SrCa2F6 (space group P-31m) by vdW-DF3-opt2 (remark: without LO-TO splitting) => top zone-centre optical mode 389 cm-1
CaLa2Pt (space group Cmcm) by r²SCAN => lanthanum 5d occupation number per atom 2.4, band center ε_5d − EF of occupied La states -1.52 eV, lanthanum 4f occupation number per atom 0.1, band center ε_4f − EF of occupied La states -1.87 eV, platinum 5d occupation number per atom 8.9, band center ε_5d − EF of occupied Pt states -3.46 eV
CeAsO4 (space group P21/c) by r2SCAN+U => phonon free energy at 50 K 69 meV atom⁻¹, phonon free energy at 100 K 67 meV atom⁻¹, phonon free energy at 200 K 56 meV atom⁻¹, phonon free energy at 298 K 37 meV atom⁻¹, phonon free energy at 600 K -55 meV atom⁻¹, phonon free energy at 1000 K -232 meV atom⁻¹
Li2Pt(IO3)6 (space group P3), C on O's site, site 3d at 0.53 0.39 0.32 by r2SCAN with HSE06 band edges => no. of unpaired e⁻ (charge +2) 0.00, no. of unpaired e⁻ (charge 0) 0.00, no. of unpaired e⁻ (charge -1) 1, no. of unpaired e⁻ (charge -2) 0.00
RbSrCrF6 (space group Imma) by r2SCAN+U => formation energy from the elements -3.47 eV/atom
CaB2HfO6 (space group R-3c) by SevenNet-l3i5 (machine-learned potential) => mean atomic volume 11.6 Å^3/atom
Hf3TaN (space group Pmn21) by r²SCAN => unscreened Drude plasma energy 2.76 eV, lowest principal unscreened plasma frequency 1.42 eV, lowest plasmon frequency 19.20 eV, solar absorptance αs (opaque) 46 %, visible light transmittance of a 10 nm film 20 %, width of the hyperbolic region 0.00 eV
Ge3Si3N8 (space group R3), under biaxial strain of -1.5% in the (0001) plane by PBEsol => theoretical minimum vertical band gap 3.302 eV
MgCd2Sb2 (space group P42/nmc) by r2SCAN+rVV10 => mean atomic volume 29.8 Å^3/atom
Ni2In (space group Fd-3m) by PBEsol => lowest zone-center optical phonon frequency (negative if imaginary) 79.14 cm-1
BaSrRhGe (space group R3m) by r2SCAN+rVV10 => energy per unit area required to peel a layer from the bulk 38.5 meV/Å^2, E_exfoliation 155 meV atom⁻¹, monolayer density of states at the Fermi level 0.70 per eV per atom, electrostatic potential step across the monolayer 0.07 eV, net moment μ_net of the free-standing layer 0.43 μB per formula unit
SiTe2 (space group I-42d) by r2SCAN+rVV10 shifted to the HSE06 gap => long-wavelength limit of the optical refractive index n∞ 2.89, clamped-ion dielectric permittivity ε(∞) 8.37, index of refraction at 589 nm 3.32, static electronic birefringence 0.147, optical anisotropy Δn (589 nm) 0.146, threshold energy for direct absorption of 1 per micrometer 2.40 eV